LaPtCu (P63/mmc) by r²SCAN => number of electrons in occupied 5d states per La atom 2.1, E_F-referenced center of mass of the occupied La 5d partial DOS -2.98 eV, number of electrons in occupied 4f states per La atom 0.2, E_F-referenced center of mass of the occupied La 4f partial DOS -2.49 eV, number of electrons in occupied 5d states per Pt atom 9.1, E_F-referenced center of mass of the occupied Pt 5d partial DOS -3.42 eV